Computed values

According to PET-OMAD-S (machine-learned potential), KInSe2 [I-42d] has a unit-cell volume (16 atoms) of 513.5 Å³.

At the HSE level, Bi(CO3)F [Pnma] shows a unit-cell volume (24 atoms) of 395.5 Å³.

At the rigid-ion Morse (force field) level, ordered Mg0.5Zn0.5SnO3 [R3] shows a unit-cell volume (hexagonal axes) of 340.1 Å³, a number of atoms in the cell of 30 and a volume per atom of 11.34 Å³.

At the r²SCAN level, KZn4SbO7 [P63mc] shows a unit-cell volume of 324.5 Å³ and a number of formula units Z of 2.

At the MACE-MPA-0 (machine-learned potential) level, TlF [Pm-3m] shows a unit-cell volume of 40.62 Å³ and a number of atoms in the cell of 2.

According to EAM (force field), NiAl4 [I4/mmm] has a unit-cell volume of 156.2 Å³ and a number of formula units Z of 2.

At the GGA-PBEsol level, Ag2ZnSnS3Se [Cm] shows a unit-cell volume (Z = 2) of 368.2 Å³.

At the HSE level, Bi4Ti3O12 [Aea2] shows a unit-cell volume of 985.0 Å³ and a number of formula units Z of 4.